DFT results

With GGA-PBEsol, we obtain for In$_{3}$GaAl$_{2}$N$_{3}$AsP$_{2}$ (space group P1) a unit cell volume (12 atoms) of 211.5 Å³.

Calculations on Ba$_{2}$MgAu$_{6}$Si (space group R-3m) with GGA-PBEsol yield a conventional cell volume (hexagonal axes, 30 atoms) of 714.8 Å³.

Calculations on ZrTaIr$_{2}$ (space group Pm) with r2SCAN+SOC yield a cell volume (4 atoms) of 69.06 Å³.

Calculations on CsCl-type YIn with DFT-LDA yield a unit cell volume (2 atoms) of 48.91 Å³ and a volume per atom of 24.46 Å³.

With r²SCAN, we obtain for TaCr2B4 (space group Immm) a unit cell volume (Z = 2) of 122.0 Å³.

With MS-B86bl, we obtain for Sr$_{2}$PdZnN (space group P4/mmm) a volume of the unit cell of 111.1 Å³, a number of formula units Z of 1 and a volume per atom of 22.23 Å³.

Calculations on Co$_{2}$Ge$_{2}$Si (space group P-3m1) with r²SCAN yield a cell volume V of 64.18 Å³ and a number of atoms in the cell of 5.

With r2SCAN+rVV10+SOC, we obtain for PbSnS$_{2}$ (space group R-3m) a volume of the conventional unit cell (hexagonal axes) of 300.0 Å³, a number of formula units Z of 3 and a volume per atom of 25.00 Å³.

Calculations on RuIr$_{2}$CuAl$_{4}$ (space group P4mm) with r2SCAN+D3(BJ) yield a cell volume V of 104.4 Å³ and a number of formula units Z of 1.

With r2SCAN+SOC, we obtain for Ag$_{2}$Zn$_{3}$Al$_{3}$ (space group R32) a unit cell volume (hexagonal axes) of 378.5 Å³, a number of atoms in the cell of 24 and a volume per atom of 15.77 Å³.

With PET-OMat-S (machine-learned potential), we obtain for Ti3Au5 (space group P4/mmm) a volume of the unit cell of 137.9 Å³ and a number of atoms in the cell of 8.

Calculations on GaP (space group I4mm) with PET-OMAD-S (machine-learned potential) yield a cell volume of 70.88 Å³ and a number of formula units Z of 2.

With DFT-LDA, we obtain for KBi$_{2}$ (space group Fd-3m) a unit-cell volume (24 atoms) of 824.7 Å³ and a volume per atom of 34.36 Å³.

With r²SCAN, we obtain for SrScSbS (space group P4/nmm) a unit cell volume of 211.1 Å³ and a number of formula units Z of 2.

With r²SCAN, we obtain for Pt$_{5}$CrO$_{12}$ (space group P2/m) a volume of the conventional unit cell of 287.1 Å³ and a number of formula units Z of 1.

With r²SCAN, we obtain for Ti13N16 (space group I-43m) a volume of the conventional unit cell (58 atoms) of 593.9 Å³.